Q: What does r²SCAN give for Cs2Mo4O13 [P-1]?
A: The conventional cell volume (38 atoms) is 652.1 Å³.

Task: estimate the rVV10 result for V8TeSe3 [I4mm].
Answer: conventional cell volume 411.7 Å³, number of formula units Z 2 and volume per atom 17.15 Å³

Task: estimate the HSE result for Ba₄Cd₂BiAsSb₂ [#6].
Answer: conventional cell volume 369.8 Å³ and number of atoms in the cell 10

Task: estimate the r2SCAN+D3(BJ) result for Sb₂AsS₂ [#12].
Answer: conventional cell volume 487.2 Å³ and number of formula units Z 4

Q: What does r2SCAN+D4 give for ZrCl₃ [#167]?
A: The conventional cell volume (hexagonal axes) is 681.1 Å³ and the number of atoms in the cell is 24.

Task: estimate the rev-vdW-DF2 result for layered LiVO2 [R-3m].
Answer: conventional cell volume (hexagonal axes, 12 atoms) 103.2 Å³

Q: What does r²SCAN give for Ta₂BeB₂ [#127]?
A: The conventional cell volume (10 atoms) is 108.2 Å³.

Task: estimate the r²SCAN result for FeTa₂O₆ [#136].
Answer: conventional cell volume (Z = 2) 207.7 Å³ and volume per atom 11.54 Å³

Q: What does HSE give for KSbS₂ [#15]?
A: The conventional cell volume is 486.1 Å³ and the number of atoms in the cell is 16.

Task: estimate the GGA-PBEsol result for L12 Fe₃Ni [#221].
Answer: conventional cell volume (Z = 1) 42.27 Å³ and volume per atom 10.57 Å³

Q: What does r²SCAN give for ordered InP₀.₂₅Sb₀.₇₅ [#156]?
A: The conventional cell volume is 262.1 Å³ and the number of atoms in the cell is 8.

Task: estimate the r²SCAN result for A-type Pm₂O₃.
Answer: conventional cell volume (5 atoms) 75.00 Å³ and volume per atom 15.00 Å³

Task: estimate the GGA-PBE result for Pt2Te2SeS [Pm].
Answer: conventional cell volume 136.5 Å³ and number of formula units Z 1

Q: What does r²SCAN give for Zn2BPN4 [I-4]?
A: The conventional cell volume is 143.0 Å³, the number of formula units Z is 2 and the volume per atom is 8.940 Å³.

Task: estimate the r²SCAN result for CdBe₂S₃ [#9].
Answer: conventional cell volume (24 atoms) 419.6 Å³

Q: What does DFT-LDA give for SbBO₃ [#33]?
A: The conventional cell volume is 253.0 Å³ and the number of atoms in the cell is 20.